Calculated properties

## Sr2AuAs in Fm-3m
r2SCAN+rVV10 results
molar heat capacity at constant volume at 50 K: 57.2 J/(mol K)
molar heat capacity at constant volume at 100 K: 84.8 J/(mol K)
molar heat capacity at constant volume at 200 K: 95.6 J/(mol K)
molar heat capacity at constant volume at 298 K: 98.0 J/(mol K)
molar heat capacity at constant volume at 600 K: 99.2 J/(mol K)
molar heat capacity at constant volume at 1000 K: 99.6 J/(mol K)

## Sr6CuRu2O12 in No. 12
r²SCAN results
molar heat capacity at constant volume at 50 K: 90 J/(mol K)
molar heat capacity at constant volume at 100 K: 223 J/(mol K)
molar heat capacity at constant volume at 200 K: 370 J/(mol K)
molar heat capacity at constant volume at 298 K: 435 J/(mol K)
molar heat capacity at constant volume at 600 K: 498 J/(mol K)
molar heat capacity at constant volume at 1000 K: 514 J/(mol K)

## Ba2ZnBiP in No. 11
r2SCAN+rVV10 results
molar heat capacity at constant volume at 50 K: 65.5 J/(mol K)
molar heat capacity at constant volume at 100 K: 97.5 J/(mol K)
molar heat capacity at constant volume at 200 K: 115.5 J/(mol K)
molar heat capacity at constant volume at 298 K: 120.0 J/(mol K)
molar heat capacity at constant volume at 600 K: 123.5 J/(mol K)
molar heat capacity at constant volume at 1000 K: 124.5 J/(mol K)

## Ge2V2O7 in No. 15
r2SCAN+U results
molar heat capacity at constant volume at 50 K: 30 J/(mol K)
molar heat capacity at constant volume at 100 K: 80 J/(mol K)
molar heat capacity at constant volume at 200 K: 153 J/(mol K)
molar heat capacity at constant volume at 298 K: 196 J/(mol K)
molar heat capacity at constant volume at 600 K: 248 J/(mol K)
molar heat capacity at constant volume at 1000 K: 264 J/(mol K)

## TlSmW2O8 in C2/c
r²SCAN results
molar heat capacity at constant volume at 50 K: 56 J/(mol K)
molar heat capacity at constant volume at 100 K: 114 J/(mol K)
molar heat capacity at constant volume at 200 K: 188 J/(mol K)
molar heat capacity at constant volume at 298 K: 228 J/(mol K)
molar heat capacity at constant volume at 600 K: 275 J/(mol K)
molar heat capacity at constant volume at 1000 K: 290 J/(mol K)

## Mn2TiSe4 in No. 8
r²SCAN results
molar heat capacity at constant volume at 50 K: 60.9 J/(mol K)
molar heat capacity at constant volume at 100 K: 123.2 J/(mol K)
molar heat capacity at constant volume at 200 K: 158.2 J/(mol K)
molar heat capacity at constant volume at 298 K: 167.3 J/(mol K)
molar heat capacity at constant volume at 600 K: 172.9 J/(mol K)
molar heat capacity at constant volume at 1000 K: 173.6 J/(mol K)

## FeSb2 in Pnnm
r²SCAN results
molar heat capacity at constant volume at 50 K: 23.4 J/(mol K)
molar heat capacity at constant volume at 100 K: 49.8 J/(mol K)
molar heat capacity at constant volume at 200 K: 66.6 J/(mol K)
molar heat capacity at constant volume at 298 K: 70.8 J/(mol K)
molar heat capacity at constant volume at 600 K: 73.8 J/(mol K)
molar heat capacity at constant volume at 1000 K: 74.4 J/(mol K)

## Cs3AsO4 in Pnma
r²SCAN results
molar heat capacity at constant volume at 50 K: 82.4 J/(mol K)
molar heat capacity at constant volume at 100 K: 117.6 J/(mol K)
molar heat capacity at constant volume at 200 K: 149.6 J/(mol K)
molar heat capacity at constant volume at 298 K: 167.2 J/(mol K)
molar heat capacity at constant volume at 600 K: 188.8 J/(mol K)
molar heat capacity at constant volume at 1000 K: 195.2 J/(mol K)